DFT results

1. Hf-Au-Al compound HfAuAl in F-43m: HSE06 unit cell volume 242.1 Å³, number of formula units Z 4, volume per atom 20.17 Å³